- Sr2MgHfS5 (Cmc21): DFT-r2SCAN largest longitudinal piezoelectric stress constant 0.77 C/m2, largest longitudinal piezoelectric charge coefficient 16.5 pC/N, maximum shear piezoelectric response d_shear 14.0 pC/N, magnitude of the hydrostatic piezoelectric coefficient dh 14.3 pC/N, maximum longitudinal piezoelectric voltage coefficient 120 mV m/N, largest electromechanical coupling k_t² 8.6 %
- Ag2MgGaF7 weberite: DFT-r2SCAN bandgap pressure coefficient αP -20.5 meV/GPa, calculated volumetric deformation potential of the energy gap 1.71 eV, calculated dE_g^dir/d ln V 1.55 eV, bulk modulus (K) 83.2 GPa
- CaAl2O4 (P21/c): DFT-r2SCAN largest ωLO among the polar modes 934 1/cm
- Ga2TeS2 (Cc), fluorine replacing sulfur (F_S), under growth conditions most conducive to the defect, on the 4a site at (0.19, 0.09, 0.61): r2SCAN+rVV10 with HSE06 band edges defect formation energy E^f for a mid-gap Fermi level 1.03 eV
- ordered BaZr0.5Ti0.5N2 (P4mm), p-type transport: r2SCAN+SOC (remark: The undoped crystal's own electrons and holes change the coefficient by 10 μV/K or more up to 10¹⁸ per cm³ at 900 K, and the second set's often at heavier doping and lower temperature too. Those values hang on the gap, and on giving electrons and holes the same relaxation time. r2SCAN usually makes a gap too narrow. HSE06 gives these bands a gap of 1.86 eV) thermoelectric power at 900 K and a carrier density of 1e+18 cm⁻³ 695 μV K⁻¹, thermoelectric power at 900 K and a carrier density of 1e+19 cm⁻³ 561 μV K⁻¹, thermoelectric power at 900 K and a carrier density of 1e+20 cm⁻³ 367 μV K⁻¹, thermoelectric power at 900 K and a carrier density of 1e+21 cm⁻³ 189 μV K⁻¹
- DyAsTe (Pnma): DFT-r2SCAN Fröhlich coupling constant α for electrons 0.167, electron-polaron binding energy Eb 3.1 meV, electron-polaron mass m_pol 0.17 m0, effective LO phonon energy ħω_LO 18 meV
- beta-ZnC2O4, fluorine replacing oxygen (F_O), Wyckoff position 4e at (0.2, 0.2, 0.82): DFT-HSE06 (remark: further charges may be stable) E(0/+) - E_VBM 3.32 eV, E_CBM - E(0/+) 1.86 eV, E(-/0) - E_VBM 4.30 eV, E_CBM - E(-/0) 0.88 eV
- CaZn(CO3)2 (R-3), Li on Ca's site: r2SCAN with HSE06 band edges (remark: further charges may be stable) no. of unpaired e⁻ (charge 0) 1, no. of unpaired e⁻ (charge -1) 0.00
- ordered Zr0.5Ti0.5Se2 (P2/m), rhodium replacing zirconium (Rh_Zr), sublattice concentration 1/4: r2SCAN+D3(BJ) substitution energy E_sub 3.62 eV
- Sr3Ca3SnS8 (R-3m), p-type transport: r2SCAN+SOC maximum PF/τ at 300 K with a Seebeck coefficient of at least 100 μV/K in magnitude 11 ×10¹⁰ W/(m K² s)
- ScTiCo4 (F-43m): DFT-r2SCAN bulk resistivity at room temperature 42.7 μΩ·cm
- Zr10CrW (P-1), +0.8% biaxial strain in the (001) plane: DFT-r2SCAN εzz (z normal to the (001) plane) -0.818 %
- Zr2Be3Si (Fmmm), (102) surface plane: DFT-r2SCAN E_surf 2.18 J m⁻²
- Ba2PdAuP2 (P-6m2): r2SCAN+rVV10 lightness (L*) 68, CIELAB red-green coordinate a* -6, yellowness (b*) 9, chroma (C*ab) 11
- Ge, zinc interstitial (Zn_i): r2SCAN with HSE06 band edges no. of unpaired e⁻ (charge +1) 1, no. of unpaired e⁻ (charge 0) 0.00
- SrCuO2 (Cmcm), -3% biaxial strain in the (010) plane, other dimensions held: DFT-r2SCAN lowest zone-center optical phonon frequency (negative if imaginary) 76.39 1/cm